DFT results

Q: What does DFT-r2SCAN give for Pd₄Ca₃P₄ (space group Immm, #71)?
A: The volume is 17.4 A^3/atom.